We ran HSE06 + spin-orbit coupling on monoclinic SrCaGaGeN [P2$_{1}$/m] and found that its intrinsic σ/τ at 300 K is 0.00031 ×10¹⁸ per Ω m s, its intrinsic σ/τ at 600 K is 0.096 ×10¹⁸ per Ω m s and its intrinsic σ/τ at 900 K is 0.81 ×10¹⁸ per Ω m s.
When Mg3N2 [P-3m1] is calculated with r²SCAN, the net magnetization is 0.00 μB per atom.
When HfCuGaAl [Pmmm] is calculated with r²SCAN, the average partial charge on hafnium by Bader partitioning is 1.23 e, the average partial charge on copper by Bader partitioning is -0.76 e, the average partial charge on gallium by Bader partitioning is -0.84 e and the average partial charge on aluminum by Bader partitioning is 0.37 e.
When the hexagonal Ba$_{10}$Ge$_{7}$O$_{3}$ (10$\bar{1}$0) surface [P$\bar{6}$m2] is calculated with r²SCAN, the E$_{surf}$ is 0.43 J m⁻².
When monoclinic AgMgGaTe$_{3}$ [Cm] is calculated with r²SCAN, the r2SCAN-calculated ε$_{inf}$ is 7.93.
When monoclinic Sr$_{6}$AsP$_{2}$N [P2$_{1}$/c] is calculated with r²SCAN+rVV10, the energy above hull (E$_{hull}$) is 73 meV atom⁻¹, the E$_{coh}$ per atom is 3.79 eV atom⁻¹ and the density is 3.81 g/cc.
We ran r²SCAN on RbFeVSe3 [P21/m] and found that its Fe 3d partial density of states at the Fermi level per eV per Fe atom is 0.42, its V 3d partial density of states at the Fermi level per eV per V atom is 0.47 and its Se 4p partial density of states at the Fermi level per eV per Se atom is 0.13.
We ran r²SCAN+rVV10 on monoclinic palladous nitrate [P2$_{1}$/c] and found that its m$_{e}$*[001] is 6.1 m0 and its electron effective mass along b is 11 m0.
We ran r²SCAN on hexagonal GdNiP [P6$_{3}$/mmc] and found that its net magnetization is 2.43 μB per atom.
We ran r²SCAN+rVV10 on Ag2CuSbSe4 [I-42m] and found that its shortest Cu–Se distance is 2.40 Å, its shortest Sb–Se distance is 2.57 Å and its shortest Ag–Se distance is 2.61 Å.
When LaMnSbO [P4/nmm] (at 300 K) is calculated with r²SCAN, the phonon frequency below which 50% of the heat is carried for a grain size of 100 nm is 68 cm^-1 and the phonon frequency below which 90% of the heat is carried for a grain size of 100 nm is 287 cm^-1.
When Cd4SeS3 [Pmn21] is calculated with r²SCAN, the powder SHG coefficient is 8.67 pm/V, the largest nonlinear optical coefficient d with fundamental and second harmonic polarised in the same direction is 16.0 pm/V and the Miller's delta is 0.087 pm/V.